According to WC, K₂FeRuS₆ (R3m, No. 160) (remark: doubtful: it includes the strain energy of another functional's geometry) has a formation energy referenced to the R-3m phases of KRuS₃ and KFeS₃ of 2.633 meV/atom.